Simulation summary

At the r2SCAN meta-GGA level, intermetallic NiAl<sub>2</sub> (I4/mcm) shows a magnitude of the Al quadrupole coupling constant of 9.14 MHz and a frequency of the uppermost Al NQR line of 2.55 MHz.
At the r2SCAN meta-GGA level, MgNa<sub>2</sub>TeS<sub>4</sub> (Imma) shows a calculated band-gap energy of 0.80 eV.
According to r2SCAN+rVV10, AlTa<sub>4</sub>Te<sub>8</sub> (aluminum tantalum telluride) (F-43m) has an occupied Te 5p band center relative to the Fermi level of -3.51 eV.
At the r2SCAN + SOC level, holes in LiB6C (Amm2) shows a thermopower at 900 K for a doping level of 1e+18 cm⁻³ of 709 uV/K, a thermopower at 900 K for a doping level of 1e+19 cm⁻³ of 511 uV/K, a thermopower at 900 K for a doping level of 1e+20 cm⁻³ of 318 uV/K and a thermopower at 900 K for a doping level of 1e+21 cm⁻³ of 161 uV/K.
According to PET-OMat-S (machine-learned potential), MoAu3 (Pmmn) has a lowest zone-center optical phonon frequency (negative if imaginary) of 47.24 cm^-1.
At the PET-OMat-S (machine-learned potential) level, intermetallic ScNbMn<sub>2</sub> (P4/mmm) shows a lowest zone-center optical phonon frequency (negative if imaginary) of 128.4 cm^-1.
At the r2SCAN+U level, Cu<sub>2</sub>CoF<sub>6</sub> (copper cobalt fluoride) (C2/m) shows an effective electron mass at 18° to the ab-plane normal of 11 mₑ and an electron effective mass along b of 12 mₑ.
At the r2SCAN meta-GGA level, SmO<sub>2</sub>H (P2<sub>1</sub>/m) shows an atomic volume of 12.0 Å³/atom.
According to HSE06 hybrid DFT, a sulfur-on-cadmium antisite in Cd<sub>2</sub>ZnS<sub>3</sub> (cadmium zinc sulfide) (Imm2) has a (+/2+) level relative to the valence band maximum of 0.09 eV, a (+/2+) level's depth below the conduction band minimum of 2.28 eV, a (0/+) level relative to the valence band maximum of 0.49 eV, a donor ionization energy (0/+) of 1.88 eV, a (2-/0) level relative to the valence band maximum of 2.01 eV and a (2-/0) level's depth below the conduction band minimum of 0.35 eV.
According to r2SCAN meta-GGA, the (110) face of intermetallic Ti<sub>2</sub>NbSn (Fm-3m) (slab: large) has a r²SCAN adsorption energy of H of -1.277 eV.
According to PET-OMat-S (machine-learned potential), Sr<sub>2</sub>Zn<sub>3</sub>O<sub>5</sub> (strontium zinc oxide) (Immm) has an atomic volume of 13.4 Å³/atom.
At the r2SCAN+U level, CuMnRh<sub>2</sub>O<sub>5</sub> (copper manganese rhodium oxide) (P-6m2) shows an incompressibility of 201 GPa.